Calculated properties

- ScIn3O6 in R3, no. 146: DFT-PBEsol cell volume V (hexagonal axes, 30 atoms) 371.7 Å³, volume per atom 12.39 Å³
- 8H-CdI2 in P3m1: r2SCAN+rVV10 cell volume V (Z = 4) 430.7 Å³, volume per atom 35.89 Å³
- C6H2Br2N2O in P212121, no. 19: PET-OMat-S+D3(BJ) (machine-learned potential) (remark: doubtful: it relaxed to a cell whose proportions differ from the given one's by over 8%) cell volume (Z = 4) 737.3 Å³
- Hg2Ge2P3As in C2, no. 5: DFT-r2SCAN unit cell volume 369.5 Å³, number of formula units Z 2, volume per atom 23.09 Å³